First-principles data

r2SCAN predicts that AlRu6Si5 in Immm, orthorhombic has a bulk elastic modulus of 272 GPa.
r2SCAN gives the neutral V_Ba defect in AuBa2Te2F2 in P-4m2, tetragonal (28 atoms/cell) an electronic DOS in a window of about ±0.4 eV centered on the Fermi energy of 0.482 states/eV per atom.
r2SCAN predicts that CoAgS2 in R-3m, rhombohedral has a nearest-neighbour Co–S distance of 2.25 Å and a nearest-neighbour Ag–S distance of 2.38 Å.
LDA gives ScRbO2 in P6_3/mmc, hexagonal a minimum optical phonon frequency ω_min at the Γ point (imaginary modes negative) of 76.15 cm^-1.
HSE06 predicts that the neutral V_S defect (site 4 of 5) in Zn6S5Se in Pm, monoclinic (24 atoms/cell) has a calculated widest gap in the density of states around E_F of 2.045 eV and a calculated energy gap between occupied and unoccupied states of 2.045 eV.
r2SCAN predicts that AuCo2Ge4 in R-3m, rhombohedral has a reflectance dip wavelength of 400 nm and a minimum reflectance of the dip of 45 %.
PBEsol predicts that NaLiPd3O4 in Imm2 has a calculated band-gap energy of 0.35 eV.
r2SCAN gives KH3F4 in R-3c a bulk modulus (K) of 19.1 GPa.